Calculated properties

Ba$_3$I$_2$P$_3$ (space group Pnma) by r²SCAN+rVV10 -> shear modulus G 17.7 GPa, tensile modulus 44.9 GPa, Poisson ratio (ν) 0.26, crystallographic density D$_x$ 4.54 g/cm^3, modulus of hydrostatic compression 31.7 GPa, A^U 0.28
InSe$_2$ (space group C2/m) by r²SCAN+rVV10 -> shear modulus G 14.8 GPa, tensile modulus 38.7 GPa, Poisson ratio (ν) 0.31, crystallographic density D$_x$ 5.78 g/cm^3, modulus of hydrostatic compression 30.4 GPa, A^U 1.7
AgCuGaInS$_4$ (space group I$\bar{4}$) by r²SCAN+rVV10 -> shear modulus G 23 GPa, tensile modulus 63 GPa
AgCa$_8$Zn$_2$ (space group C2/m) by r2SCAN meta-GGA -> shear modulus G 11.2 GPa, tensile modulus 29.1 GPa, Poisson ratio (ν) 0.30, crystallographic density D$_x$ 2.63 g/cm^3, modulus of hydrostatic compression 23.9 GPa, A^U 0.53